Sb2TeS2 (space group R-3m, #166), free carriers (electrons) | HSE06+SOC | S at carrier concentration 1e+18 cm⁻³ and T = 600 K: -582 μV/K | S at carrier concentration 1e+19 cm⁻³ and T = 600 K: -385 μV/K | S at carrier concentration 1e+20 cm⁻³ and T = 600 K: -200 μV/K | S at carrier concentration 1e+21 cm⁻³ and T = 600 K: -89 μV/K
Na2HPO4·H2O (space group P-1, #2), valence-band holes | HSE06+SOC (remark: The holes are so heavy that they may hop rather than move in bands, which the calculation assumes) | S at carrier concentration 1e+18 cm⁻³ and T = 600 K: 841 μV/K | S at carrier concentration 1e+19 cm⁻³ and T = 600 K: 643 μV/K | S at carrier concentration 1e+20 cm⁻³ and T = 600 K: 444 μV/K | S at carrier concentration 1e+21 cm⁻³ and T = 600 K: 244 μV/K
WBi6O12 (space group R-3, #148), free carriers (electrons) | HSE06+SOC | S at carrier concentration 1e+18 cm⁻³ and T = 600 K: -600 μV/K | S at carrier concentration 1e+19 cm⁻³ and T = 600 K: -404 μV/K | S at carrier concentration 1e+20 cm⁻³ and T = 600 K: -223 μV/K | S at carrier concentration 1e+21 cm⁻³ and T = 600 K: -103 μV/K
germanium(IV) sulfate (space group C2/c, #15), valence-band holes | HSE06+SOC (remark: The holes are so heavy that they may hop rather than move in bands, which the calculation assumes) | S at carrier concentration 1e+18 cm⁻³ and T = 600 K: 868 μV/K | S at carrier concentration 1e+19 cm⁻³ and T = 600 K: 670 μV/K | S at carrier concentration 1e+20 cm⁻³ and T = 600 K: 472 μV/K | S at carrier concentration 1e+21 cm⁻³ and T = 600 K: 274 μV/K